First-principles data

r²SCAN run on La6FeGe2 (P-62m) finished: states at the Fermi level = 0.75 per eV per atom
r2SCAN+rVV10 shifted to the HSE06 gap run on FrK2At3 (P-3m1, No. 164) finished: onset of direct absorption at 1 per μm = 3.81 eV, calculated onset above band gap = 0.04 eV, onset of direct absorption at 10 per μm = 4.82 eV, direct absorption at 589 nm = 0.00 per μm, efficiency of an ideal solar cell 0.5 μm thick by direct absorption = 0.2 %
GGA-PBEsol run on AuVO2 (R-3m, No. 166), at 15 GPa finished: density of states within about 0.2 eV of the Fermi level = 0.623 states/eV per atom, mean Fermi velocity = 3.243 10⁵ m/s
r²SCAN run on GdIn2O4 (R3m, No. 160) finished: formation energy = -2.4 eV/atom